Simulation summary

* rhombohedral tin monophosphide (space group R3m): r2SCAN+rVV10 frequency of the lowest Γ-point optical mode (negative values denote imaginary frequencies) 47.94 1/cm
* cubic La₂AlFeO₆ (space group Fm3̄m), 1/1 superlattice: WC density of states within about 0.4 eV of the Fermi energy 0.312 states/eV per atom, spin polarisation of the electronic states near the Fermi level -18.35 %
* MoIr3 (space group P63/mmc): DFT (LDA) density of states within about 0.4 eV of the Fermi energy 0.648 states/eV per atom
* rhombohedral Ba₃Nb₂O₈(101̄1) slab (space group R3̄): DFT-r2SCAN surface energy σ 0.61 J/m^2